Simulation summary

| crystal | space group | method | average volume per atom [A^3/atom] |
|---|---|---|---|
| LiAlSi2N4 | Pmn21 | DFT (PBE) | 10 |
| ZnMn₂Li₃As₃ | P3m1, No. 156 | r2SCAN+rVV10 | 18 |